Computed values

GeSi9C4 (Cm) | DFT (PBEsol) | conventional cell volume: 392.8 Å³ | number of formula units Z: 2
FeB2 (R-3m) | r2SCAN meta-GGA | unit cell volume (hexagonal axes): 140.8 Å³ | number of atoms in the cell: 18 | volume per atom: 7.820 Å³
Ni3Mg2Si Laves phase | PET-OMat-S (machine-learned potential) | conventional cell volume (hexagonal axes, 18 atoms): 238.4 Å³
ordered Ga0.25Al0.75As0.75Sb0.25 (Cm) | PET-OMat-S (machine-learned potential) | unit cell volume: 401.4 Å³ | number of atoms in the cell: 16 | volume per atom: 25.09 Å³
MgNa4Te2BrCl (I4mm) | DFT (PBE) | unit cell volume (Z = 2): 493.1 Å³
ordered Ga0.4Al0.6P (Cm) | MACE-MPA-0 (machine-learned potential) | cell volume: 416.0 Å³ | number of atoms in the cell: 20
ordered In2.5Ga0.5S4 (I-4) | r²SCAN+SOC | volume of the unit cell (28 atoms): 655.0 Å³
MnGe7As8Te20 (P1) | r²SCAN+rVV10 | conventional cell volume: 987.8 Å³ | number of atoms in the cell: 36
Zn4RuLu (F-43m) | HSE06 hybrid DFT | unit cell volume: 366.7 Å³ | number of atoms in the cell: 24
WHfN2 (P-3m1) | DFT (PBE) | unit cell volume (4 atoms): 44.10 Å³
HfEr2O4Br2 (Ccce) | DFT (PBE) | conventional cell volume: 682.6 Å³ | number of formula units Z: 4
Hg7S2Se5 (R3m) | Stillinger-Weber (force field) | volume of the unit cell (hexagonal axes): 1143 Å³ | number of formula units Z: 3
LuScO3 (R32) | r2SCAN meta-GGA | volume of the unit cell (hexagonal axes, Z = 6): 382.2 Å³
AlCu3 (Pmmm) | EAM (force field) (remark: doubtful: it relaxed to a cell whose proportions differ from the given one's by over 8%) | unit cell volume: 49.07 Å³ | number of formula units Z: 1 | volume per atom: 12.27 Å³
TaAuF6 (R-3) | r2SCAN meta-GGA | unit cell volume (hexagonal axes): 391.7 Å³ | number of formula units Z: 3
Al3Se2 (R-3m) | DFT-LDA | unit cell volume (hexagonal axes): 285.7 Å³ | number of formula units Z: 3